PtNi3Si2 in P-6m2 (under 1.5 GPa pressure) was studied in r2SCAN, where its D(E) averaged from about 0.2 eV below to about 0.2 eV above E_F equals 0.531 states/eV per atom.